## cubic pyrochlore calcium pyrotantalate, n-type conduction
r2SCAN + SOC results
peak thermoelectric power factor per relaxation time at room temperature: 12 ×10¹⁰ W/(m K² s)
peak thermoelectric power factor per relaxation time at 600 K: 22 ×10¹⁰ W/(m K² s)
peak thermoelectric power factor per relaxation time at 900 K: 25 ×10¹⁰ W/(m K² s)

## Ca5LaMg4 in P4/mmm
DFT-r2SCAN results
Bader volume averaged over Ca sites: 19.0 Å3
Bader volume averaged over La sites: 56.5 Å3
Bader volume averaged over Mg sites: 45.6 Å3

## BaMg2As2O8 in R-3, at p = 4.5 GPa
DFT-PBEsol results
mean atomic volume: 12.0 Å3/atom

## Sr8Ga2Sn in C2/m
DFT-r2SCAN results
5p orbital population per Sn atom (occupied states): 4.3
normalized first moment of the occupied Sn 5p projected density of states about E_F: -1.57 eV

## amorphous Ge24Se55Te21
r2SCAN+rVV10 results
remark: a learned potential made the glass; its conductivities tend to be high
minimum thermal conductivity κ_min at room temperature from the Cahill model: 0.24 W/mK
Cahill-Pohl minimum thermal conductivity at high temperature: 0.25 W/mK
longitudinal wave velocity: 2.13 km s⁻¹
transverse sound velocity: 1.16 km s⁻¹

## manganese aluminum germanide in Pnma
DFT-r2SCAN results
average QTAIM charge of Mn: 0.04 e
average QTAIM charge of Al: 0.95 e
average QTAIM charge of Ge: -0.99 e

## interface between Cr(110) and MoC(10−10) (tungsten carbide structure)
r2SCAN+rVV10 results
W_sep: 5.40 J/m^2
W_adh (upper limit 2 × metal surface energy): 5.40 J/m^2
Young contact angle θ_Y: 44 degrees
interlayer distance at the interface: 1.56 angstrom

## C10H14CdN8O2 in P-1
r2SCAN+rVV10 results
bulk-to-shear modulus ratio: 2.54
v_l: 3.41 km s⁻¹
transverse wave speed c_T: 1.73 km s⁻¹
average sound speed v_avg: 1.94 km s⁻¹
Debye temperature T_D: 269 K
minimum lattice thermal conductivity κ_min: 0.82 W/mK